Simulation summary

Calculations on orthorhombic SiS2 [Ibam] with r2SCAN yield a computed smallest direct gap of 3.63 eV.
With r2SCAN+rVV10, we obtain for orthorhombic Y6ZnSe4 [Cmcm] a minimum yttrium–selenium bond distance d_min of 2.80 Å and a minimum yttrium–zinc bond distance d_min of 2.96 Å.
Calculations on Si0.84Al0.1Mg0.06O1.89 glass with r2SCAN+rVV10 (remark: a learned potential made the glass) yield an ε∞ of 2.20 and a static dielectric constant (electronic + ionic) of 4.31.
Calculations on triclinic C30H22N2S6 [P-1] with r2SCAN+rVV10 shifted to the HSE06 gap yield a refractive index extrapolated to infinite wavelength of 2.48, a high-frequency dielectric constant of 6.15, a n(589 nm) of 2.25, an optical anisotropy Δn in the long-wavelength limit of 0.910, a birefringence Δn at 589 nm of 1.014 and a lowest photon energy with direct absorption coefficient α_dir ≥ 1 μm⁻¹ of 0.59 eV.